First-principles data

The (001) face of orthorhombic Cd₃MnTe₄ (Pmm2, no. 25) was studied in DFT (r2SCAN), where its surface energy equals 0.45 J/m².